First-principles data

Q: What does GGA-PBEsol give for a (101̄0) slab of MgScPtSi (No. 186) (3.7 Å slab)?
A: The N(E) within ~0.2 eV of E_F is 1.083 states/eV per atom.

Task: estimate the GGA-PBEsol result for β-tin.
Answer: N(E) within ~0.2 eV of E_F 0.471 states/eV per atom, Fermi velocity averaged over the Fermi surface 12.85 10⁵ m/s, elastic constant C11 63.81 GPa, elastic constant C12 73.61 GPa, elastic constant C13 33.58 GPa and elastic constant C33 96.57 GPa
In the lab, it shows a C11 of 75.29 GPa (white tin, single crystal, 288 K), a C12 of 59.8 GPa (tetragonal, single crystal, 298 K), a C13 of 44 GPa (white tin, single crystal, 288 K) and a C33 of 90.6 GPa (tetragonal, single crystal, 298 K).

Task: estimate the LDA result for AgCNi₃ (No. 221).
Answer: N(E) within ~0.2 eV of E_F 0.992 states/eV per atom and maximum local spin moment 0.000 μB

Q: What does GGA-PBEsol give for rocksalt niobium carbide (biaxial ε_∥ = +3%, (001) plane)?
A: The N(E) within ~0.2 eV of E_F is 0.384 states/eV per atom, the Fermi velocity averaged over the Fermi surface is 7.826 10⁵ m/s, the Drude ħω_p (rms average over x, y and z) is 7.321 eV, the basal-plane Drude plasma energy ħω_p is 7.236 eV, the ω_p ∥ c is 7.488 eV and the ρ_0λ averaged over transport directions is 7.268 10⁻¹⁶ Ω m².

Q: What does r²SCAN give for Ta₃NbC₄ (No. 25) (ε_[001] = +1.5%, uniaxial)?
A: The N(E) within ~0.2 eV of E_F is 0.814 states/eV per atom.

Task: estimate the GGA-PBEsol result for NiAl (nickel monoaluminide) (No. 62).
Answer: N(E) within ~0.2 eV of E_F 0.368 states/eV per atom

Task: estimate the GGA-PBE result for C15 ZrZn₂ (ε_[001] = -3%, uniaxial).
Answer: N(E) within ~0.2 eV of E_F 1.206 states/eV per atom

Q: What does GGA-PBEsol give for B1 yttrium arsenide?
A: The N(E) within ~0.2 eV of E_F is 0.118 states/eV per atom, the Drude ħω_p (rms average over x, y and z) is 2.561 eV and the ρ_0λ averaged over transport directions is 54.38 10⁻¹⁶ Ω m².

Task: estimate the LDA result for CsCl-type YIr.
Answer: N(E) within ~0.2 eV of E_F 0.491 states/eV per atom and Fermi velocity averaged over the Fermi surface 4.697 10⁵ m/s

Q: What does r²SCAN give for MoB2 (P6/mmm) (on the lattice of VB2)?
A: The N(E) within ~0.2 eV of E_F is 0.384 states/eV per atom, the Fermi velocity averaged over the Fermi surface is 7.808 10⁵ m/s, the elastic constant C11 is 825.4 GPa, the elastic constant C12 is 292.5 GPa, the elastic constant C13 is 387.1 GPa and the elastic constant C33 is 716.7 GPa.

Q: What does r²SCAN give for VN (vanadium nitride) (No. 189) (in the unit cell of TaN) (remark: doubtful)?
A: The N(E) within ~0.2 eV of E_F is 0.371 states/eV per atom.

Q: What does GGA-PBE give for B2 PdIn?
A: The N(E) within ~0.2 eV of E_F is 0.386 states/eV per atom, the Fermi velocity averaged over the Fermi surface is 9.242 10⁵ m/s, the G_H is 27.95 GPa, the E_Hill is 77.46 GPa, the elastic constant C11 is 131.4 GPa and the elastic constant C12 is 104.1 GPa.

Q: What does GGA-PBEsol give for Li₃In₂ (No. 166)?
A: The N(E) within ~0.2 eV of E_F is 0.210 states/eV per atom, the Drude ħω_p (rms average over x, y and z) is 5.436 eV, the basal-plane Drude plasma energy ħω_p is 5.748 eV, the ω_p ∥ c is 4.751 eV, the ρ_0λ averaged over transport directions is 16.78 10⁻¹⁶ Ω m² and the in-plane ρλ product is 15.20 10⁻¹⁶ Ω m².

Task: estimate the AM05 result for CsCl-type CoGa.
Answer: N(E) within ~0.2 eV of E_F 0.593 states/eV per atom, Fermi velocity averaged over the Fermi surface 2.800 10⁵ m/s, Drude ħω_p (rms average over x, y and z) 4.288 eV and ρ_0λ averaged over transport directions 13.51 10⁻¹⁶ Ω m²

Task: estimate the LDA result for W2MoN3 (P-6m2).
Answer: N(E) within ~0.2 eV of E_F 0.527 states/eV per atom

Q: What does r²SCAN give for 1T-lithium titanium disulfide (No. 164) (biaxial ε_∥ = +1.6%, (112̄0) plane)?
A: The N(E) within ~0.2 eV of E_F is 0.549 states/eV per atom, the Fermi velocity averaged over the Fermi surface is 3.491 10⁵ m/s, the Drude ħω_p (rms average over x, y and z) is 3.646 eV, the ρ_0λ averaged over transport directions is 15.11 10⁻¹⁶ Ω m², the E_strained − E_unstrained is 3.871 meV/atom and the avg. in-plane stress (+ = tension) is 2.347 GPa.

Task: estimate the BLYP result for In₂NAs (No. 160).
Answer: N(E) within ~0.2 eV of E_F 0.183 states/eV per atom and Fermi velocity averaged over the Fermi surface 3.493 10⁵ m/s

Task: estimate the PW91 result for gamma-MoC (P-6m2).
Answer: N(E) within ~0.2 eV of E_F 0.212 states/eV per atom and Fermi velocity averaged over the Fermi surface 5.642 10⁵ m/s

Q: What does GGA-PBE give for rocksalt hafnium nitride (in the unit cell of HfC)?
A: The N(E) within ~0.2 eV of E_F is 0.342 states/eV per atom and the Fermi velocity averaged over the Fermi surface is 9.891 10⁵ m/s.

Task: estimate the SCC-DFTB (tight binding) result for Ag (silver) (biaxial ε_∥ = +0.75%, (001) plane).
Answer: N(E) within ~0.2 eV of E_F 0.338 states/eV per atom, Fermi velocity averaged over the Fermi surface 11.66 10⁵ m/s, E_strained − E_unstrained 0.231 meV/atom and avg. in-plane stress (+ = tension) 0.288 GPa

Task: estimate the rSCAN result for a freestanding sheet of CrPI.
Answer: N(E) within ~0.2 eV of E_F 0.515 states/eV per atom, spin polarization ratio near the Fermi energy 100 % and maximum local spin moment 2.581 μB

Q: What does GGA-PBEsol give for fluorite-type vanadium dihydride (biaxial ε_∥ = -1%, (001) plane)?
A: The N(E) within ~0.2 eV of E_F is 0.447 states/eV per atom, the Fermi velocity averaged over the Fermi surface is 3.592 10⁵ m/s, the Drude ħω_p (rms average over x, y and z) is 5.212 eV, the basal-plane Drude plasma energy ħω_p is 5.146 eV, the ω_p ∥ c is 5.343 eV and the ρ_0λ averaged over transport directions is 7.025 10⁻¹⁶ Ω m².

Q: What does GGA-PBEsol give for BaCu₂As₂ (No. 139)?
A: The N(E) within ~0.2 eV of E_F is 0.448 states/eV per atom.

Q: What does WC give for CaPd₅ (No. 191)?
A: The N(E) within ~0.2 eV of E_F is 0.876 states/eV per atom.

Task: estimate the GGA-PBE result for Ta₃WC₂ (No. 156).
Answer: N(E) within ~0.2 eV of E_F 0.298 states/eV per atom

Task: estimate the vdW-DF-C09 result for ScSe (scandium monoselenide) (No. 225) (in the unit cell of ScS).
Answer: N(E) within ~0.2 eV of E_F 0.473 states/eV per atom and Fermi velocity averaged over the Fermi surface 7.863 10⁵ m/s

Task: estimate the r²SCAN result for L12 TiZn3 (Pm-3m).
Answer: N(E) within ~0.2 eV of E_F 0.738 states/eV per atom, Fermi velocity averaged over the Fermi surface 3.841 10⁵ m/s, Drude ħω_p (rms average over x, y and z) 5.055 eV and ρ_0λ averaged over transport directions 9.098 10⁻¹⁶ Ω m²

Task: estimate the GFN1-xTB (tight binding) result for diamond-cubic Ge (Fd-3m) (at 2 GPa).
Answer: N(E) within ~0.2 eV of E_F 0.029 states/eV per atom

Task: estimate the GGA-PBE result for HfZrTiN3 (I4mm).
Answer: N(E) within ~0.2 eV of E_F 0.346 states/eV per atom

Q: What does r²SCAN give for TiNbCN (Pmm2)?
A: The N(E) within ~0.2 eV of E_F is 0.648 states/eV per atom, the Fermi velocity averaged over the Fermi surface is 2.779 10⁵ m/s, the Drude ħω_p (rms average over x, y and z) is 3.796 eV and the ρ_0λ averaged over transport directions is 11.48 10⁻¹⁶ Ω m².

Q: What does PW91 give for TiSe (titanium monoselenide) (No. 187) (remark: doubtful)?
A: The N(E) within ~0.2 eV of E_F is 0.243 states/eV per atom.

Q: What does r²SCAN give for NiAs-type lanthanum monoiodide?
A: The N(E) within ~0.2 eV of E_F is 0.489 states/eV per atom and the Fermi velocity averaged over the Fermi surface is 3.810 10⁵ m/s.